DFT results

At the LDA level, CuInGe (F-43m, no. 216) shows a heat of formation of 0.2 eV per atom.
According to r²SCAN, L12 TiIr3 (Pm-3m, no. 221) has a heat of formation of -0.8 eV per atom.